Within r²SCAN, GeSi3 in P-4m2 is found to have a unit cell volume of 82.88 Å³ and a number of formula units Z of 1.
Within AM05, NaCu2Br3 in Cmcm is found to have a unit cell volume of 663.9 Å³ and a number of formula units Z of 4.
Within SevenNet-0 (machine-learned potential), Ta2AsP in Cm is found to have a unit cell volume of 269.7 Å³, a number of formula units Z of 4 and a volume per atom of 16.86 Å³.
PbHgSSe in P2/m was studied in PET-OMAD-S (machine-learned potential), where its unit cell volume (Z = 2) equals 193.7 Å³.
Within GGA-PBE, AuCr2CoO4 in C2/m is found to have a unit cell volume of 186.3 Å³ and a number of atoms in the cell of 16.
Within r2SCAN+rVV10, SrMnBi2 in I4/mmm is found to have a unit cell volume of 478.4 Å³ and a number of atoms in the cell of 16.
Within r²SCAN, BaSr2IrO6 in C2/m is found to have a unit cell volume of 318.0 Å³, a number of atoms in the cell of 20 and a volume per atom of 15.90 Å³.
LuLaO2 in R-3m was studied in GGA-PBEsol, where its unit cell volume (hexagonal axes) equals 174.3 Å³, its number of atoms in the cell equals 12 and its volume per atom equals 14.52 Å³.
Within r²SCAN, Ga3P2As in P-4m2 is found to have a unit cell volume of 252.6 Å³ and a number of formula units Z of 2.
BeB2C2 in Pnnm was studied in PET-OMAD-S (machine-learned potential), where its unit cell volume equals 73.81 Å³, its number of atoms in the cell equals 10 and its volume per atom equals 7.381 Å³.
Within r²SCAN, CaCdAg4 in F-43m is found to have a unit cell volume of 488.8 Å³, a number of atoms in the cell of 24 and a volume per atom of 20.36 Å³.
Within BEEF-vdW, MgBi2Te4 in R-3m is found to have a unit cell volume (hexagonal axes, Z = 3) of 727.0 Å³.
Within optPBE-vdW, Zr4S2Se5Te in P3m1 is found to have a unit cell volume of 317.7 Å³ and a number of formula units Z of 1.
Sc5Ag4Al in P4/mmm was studied in OFR2, where its unit cell volume (10 atoms) equals 194.4 Å³.
Within r²SCAN, Cs2OsO4 in Amm2 is found to have a unit cell volume of 564.8 Å³ and a number of atoms in the cell of 28.
Within r2SCAN+rVV10, BaPbSe2 in I41/amd is found to have a unit cell volume (16 atoms) of 521.3 Å³.